## In$_{2}$Cu$_{2}$Hf$_{2}$SeS$_{5}$ (Pm, #6)
r²SCAN results
unit-cell volume (12 atoms): 268.9 Å³

## Ni$_{4}$Ag$_{3}$ (I4/mmm, #139)
MACE-MPA-0 (machine-learned potential) results
cell volume: 195.5 Å³
number of formula units Z: 2

## HfMnPb$_{2}$Si$_{2}$ (C2/m, #12)
GGA-PBEsol results
conventional cell volume: 240.2 Å³
number of formula units Z: 2
volume per atom: 20.02 Å³

## CuPdTe$_{4}$ (P2/m, #10)
r2SCAN+rVV10 results
unit cell volume (6 atoms): 145.1 Å³
volume per atom: 24.18 Å³

## MnBC (P-6m2, #187)
MACE-MPA-0 (machine-learned potential) results
conventional cell volume (3 atoms): 24.29 Å³
volume per atom: 8.097 Å³

## Ba2OBrI (C2/m, No. 12)
r2SCAN+D4 results
unit cell volume (20 atoms): 766.0 Å³
volume per atom: 38.30 Å³

## AgVO$_{2}$(IO$_{3}$)$_{2}$ (Pccn, #56)
PBE0 results
volume of the conventional unit cell: 2809 Å³
number of formula units Z: 16

## spinel cadmium iron oxide (Fd-3m, #227)
vdW-DF3-opt2 results
cell volume (Z = 8): 658.0 Å³